With DFT-r2SCAN, we obtain for rhombohedral Mg$_{2}$AgZn$_{3}$ in R$\bar{3}$m a ΔE$_{f}$ of -0.2 eV/atom.

Calculations on orthorhombic BaAg$_{2}$VS$_{4}$ in I222 with PET-OMat-S (machine-learned potential) yield a ΔE$_{f}$ of -0.9 eV/atom.

With DFT (LDA), we obtain for monoclinic Li$_{3}$H$_{3}$N$_{2}$ in Pm (remark: doubtful: it includes the strain energy of another functional's geometry) a ΔE$_{f}$ of -0.7 eV/atom.

With DFT-r2SCAN, we obtain for orthorhombic SrAgIn$_{2}$ in Cmcm a ΔE$_{f}$ of -0.4 eV/atom.

Calculations on orthorhombic K$_{4}$Au$_{2}$PBi in Amm2 with DFT-HSE06 yield a ΔE$_{f}$ of -0.5 eV/atom.

With DFT-r2SCAN, we obtain for Sc8GeSe4S3 in R-3m a ΔE$_{f}$ of -1.9 eV/atom.

Calculations on tetragonal Pt$_{3}$Ge in I4/mcm with DFT-r2SCAN yield a ΔE$_{f}$ of -0.1 eV/atom.

Calculations on tetragonal Ba$_{6}$Hf$_{5}$S$_{16}$ in I4/mmm with r²SCAN+rVV10 yield a ΔE$_{f}$ of -2.2 eV/atom.

Calculations on monoclinic LaY$_{3}$Te$_{4}$F$_{4}$ in P2/m with DFT-HSE06 yield a ΔE$_{f}$ of -2.8 eV/atom.

Calculations on tetragonal Nb$_{2}$MoAl in P4$_{2}$/mmc with DFT (LDA) (remark: doubtful: it includes the strain energy of another functional's geometry) yield a ΔE$_{f}$ of -0.1 eV/atom.

Calculations on tetragonal Fe$_{7}$AlN$_{2}$ in P4/mmm with SCAN (remark: doubtful) yield a ΔE$_{f}$ of -0.2 eV/atom.

With optB86b-vdW, we obtain for triclinic PbBi$_{5}$O$_{7}$(NO$_{3}$)$_{4}$F in P1 a ΔE$_{f}$ of -0.9 eV/atom.